DFT results

At the r2SCAN level, YAl3C3 (R3m) shows a unit cell volume (hexagonal axes, 21 atoms) of 264.2 Å³ and a volume per atom of 12.58 Å³.
According to r2SCAN, ZnGeAs2 (Pmc21) has a unit cell volume of 180.2 Å³, a number of atoms in the cell of 8 and a volume per atom of 22.53 Å³.
At the vdW-DF-C09 level, CdNbNi2 (P4/mmm) shows a unit cell volume (4 atoms) of 57.09 Å³.
According to PBEsol, AgGaSe2 (Amm2) has a unit cell volume of 173.0 Å³, a number of formula units Z of 2 and a volume per atom of 21.62 Å³.
According to PBEsol, KLaTi2O6 (Pmm2) has a unit cell volume (Z = 1) of 117.9 Å³.
At the r2SCAN level, PaSc3Ru3 (R-3) shows a unit cell volume (hexagonal axes) of 758.9 Å³ and a number of atoms in the cell of 42.
According to PBEsol, Ta5Mo (C2/m) has a unit cell volume of 206.7 Å³ and a number of atoms in the cell of 12.
At the LDA level, CdMgSSe (Pmm2) shows a unit cell volume of 98.42 Å³ and a number of formula units Z of 1.
At the HSE06+D3 level, C5H6N2S5 (P-1) shows a unit cell volume of 530.4 Å³, a number of atoms in the cell of 36 and a volume per atom of 14.73 Å³.
At the r2SCAN level, TiMo6N2S6 (R-3) shows a unit cell volume (hexagonal axes) of 729.0 Å³ and a number of atoms in the cell of 45.
According to PET-OMAD-S (machine-learned potential), brookite TiO2 (Pbca) has a unit cell volume (24 atoms) of 255.1 Å³.
At the r2SCAN level, SnPtS2Te2 (Imm2) shows a unit cell volume of 640.2 Å³, a number of atoms in the cell of 24 and a volume per atom of 26.68 Å³.
At the r2SCAN+U level, RbCoO2 (I-42d) shows a unit cell volume of 257.0 Å³, a number of atoms in the cell of 16 and a volume per atom of 16.06 Å³.
At the PET-OMat (a learned potential that was trained on PBE), at its own relaxed structure and not DFT's level, B11 TiAg (P4/nmm) shows a unit cell volume of 69.92 Å³ and a number of formula units Z of 2.
At the r2SCAN+rVV10 level, Bi4Te3 (P-3m1) shows a unit cell volume (Z = 1) of 254.7 Å³.
According to GFN1-xTB (tight binding), BN (P-6m2) has a unit cell volume (Z = 2) of 37.04 Å³.
According to PET-OMat-S+D3(BJ) (machine-learned potential), Al3GaAs4 (P-43m) has a unit cell volume of 182.6 Å³ and a number of formula units Z of 1.
At the r2SCAN+rVV10 level, MnIrGe (P63/mmc) shows a unit cell volume (6 atoms) of 86.52 Å³.
According to PET-MAD-S 1.6 (machine-learned potential), La3Rh2AgIn3 (P-62m) has a unit cell volume of 214.6 Å³ and a number of atoms in the cell of 9.
At the r2SCAN level, U20Si16C3 (P6/mmm) shows a unit cell volume of 780.8 Å³ and a number of atoms in the cell of 39.
According to PBEsol, Li4V2MoWO8 (P-1) has a unit cell volume of 136.5 Å³, a number of formula units Z of 1 and a volume per atom of 8.534 Å³.
At the r2SCAN+rVV10 level, Ga3B3N5As (P3m1) shows a unit cell volume of 121.0 Å³ and a number of formula units Z of 1.
According to PBEsol, La2Ti2O5Se (P4/mmm) has a unit cell volume of 140.7 Å³ and a number of formula units Z of 1.
At the PBEsol level, CaIn2Sb (P4/mmm) shows a unit cell volume of 103.5 Å³ and a number of atoms in the cell of 4.